crystal, symmetry, method, result
Ti8N11, No. 12, DFT (r2SCAN), unit cell volume (Z = 2) 416.1 Å³; volume per atom 10.95 Å³
Hf4RuRh3, No. 38, r2SCAN+D3(BJ), unit cell volume 275.4 Å³; number of atoms in the cell 16
Hf2Mo, I4/mmm, DFT (PBEsol), unit cell volume 114.7 Å³; number of formula units Z 2
W3S5Te, No. 8, r2SCAN+D3(BJ), unit cell volume 349.2 Å³; number of formula units Z 2